Simulation summary

Formula & Symmetry & Case & Method & Result \\
\hline
CoGe & Pnma & (101) surface, ending in Ge over Ge and 2 Co, from the bulk band edges & r2SCAN & surface electron affinity 4.76 eV \\
ScHfCo2 & P4/mmm & - & r2SCAN & elastic constant (C11) 249 GPa; elastic constant (C12) 72.0 GPa; elastic constant (C13) 68.5 GPa; elastic constant (C33) 238 GPa; elastic constant (C44) 74.3 GPa; elastic constant (C66) 76.3 GPa \\
C22H14N8O14 & #2 & - & r2SCAN+rVV10 & mean electron mass 11.00 m_e \\
InZn2AsTe2 & #156 & - & r2SCAN+rVV10 & energy of formation -0.47 eV/atom \\
FeMoSi & #216 & - & HSE06 & calculated band gap 0.31 eV \\
SrEuCN2Cl2 & #8 & - & r2SCAN & hole mass (along a) 37 m_e \\
Ga6AgBa & #123 & - & r2SCAN & elastic constant (C11) 90.3 GPa; elastic constant (C12) 40.2 GPa; elastic constant (C13) 40.2 GPa; elastic constant (C33) 118 GPa; elastic constant (C44) 35.1 GPa; elastic constant (C66) 23.0 GPa \\
CaRaCl4 & #13 & - & r2SCAN+rVV10 & hole mass (normal to the ab plane) 3.1 m_e; hole mass (along a) 6.8 m_e \\